zirconium dibromide (space group P-1) | r²SCAN+rVV10 | total magnetic moment per formula unit 0.00 μB
Mg2Mn2SiGe (space group Imma) | HSE06 (remark: not the ground state) | total magnetic moment per formula unit 8.22 μB